| formula | symmetry | system | method | result |
|---|---|---|---|---|
| La₄Ni₃Rh | Pmm2 | - | DFT (r2SCAN) | real part of the dielectric function at 633 nm -0.37; dielectric loss factor ε″ at 633 nm wavelength 25 |
| (2 1 1) cubic indium zinc sulfide surface | Fd-3m | terminated by half a plane of InS₂, with ZnInS₂ beneath | DFT (r2SCAN) | Δz of surface In (positive away from the slab center) -1.93 Å; Δz of surface S (positive away from the slab center) 0.37 Å |